{"formula": "trigonal Sr3SiS", "sg": "P3m1", "xc": "PET-OMAD-S (machine-learned potential)", "cell volume V [Å³]": 164.8, "number of formula units Z": 1}
{"formula": "orthorhombic AgInTeSe", "sg": "I212121", "xc": "PBE", "unit cell volume [Å³]": 510.6, "number of formula units Z": 4}
{"formula": "B2 RuGa", "sg": "Pm-3m", "xc": "PBEsol", "cell volume V [Å³]": 26.75, "number of atoms in the cell": 2}
{"formula": "SrAg2Te2", "sg": "I4/mmm", "xc": "HSE06", "volume of the unit cell [Å³]": 279.7, "number of atoms in the cell": 10}